CsRbPdCl6 (space group No. 216) by PBEsol => cell volume V (36 atoms) 994.5 Å³, volume per atom 27.62 Å³
Mg3PBrI2 (space group No. 6) by r²SCAN+SOC => unit cell volume (Z = 1) 231.8 Å³, volume per atom 33.11 Å³